DFT results

Compound	Symmetry	Functional	Result
PtCu	P3m1	GGA-PBE	unit cell volume (Z = 3) 84.66 Å³
SrSnS2	P21/c	GGA-PBEsol	unit-cell volume (16 atoms) 407.0 Å³
CdAl3B4O12	#155	r²SCAN	unit cell volume (hexagonal axes, Z = 3) 540.0 Å³; volume per atom 9.000 Å³
Cu2Rb5KBr4	#12	HSE	volume of the unit cell 1032 Å³; number of formula units Z 2; volume per atom 43.00 Å³
Nb6TaZr	#38	MACE-MPA-0 (machine-learned potential)	volume of the conventional unit cell 301.6 Å³; number of atoms in the cell 16; volume per atom 18.85 Å³
TiNiGa	P-62m	r²SCAN	unit cell volume 122.8 Å³; number of atoms in the cell 9
Sn2GeSi5	P1	PET-OMAD-S (machine-learned potential)	volume of the conventional unit cell (16 atoms) 376.4 Å³
In6SbAs5	#8	GGA-PBEsol	unit cell volume 710.3 Å³; number of formula units Z 2; volume per atom 29.60 Å³
BiZn2ScO6	R3	r²SCAN	unit cell volume (hexagonal axes) 349.8 Å³; number of atoms in the cell 30
Ga5InN6	#156	PET-MAD-S 1.6 (machine-learned potential)	unit cell volume (Z = 1) 144.5 Å³
Mg4PdGa	I422	HSE12s+SOC	unit cell volume (12 atoms) 233.3 Å³
rubidium hexafluorotitanate	#225	r²SCAN	cell volume V 625.9 Å³; number of atoms in the cell 36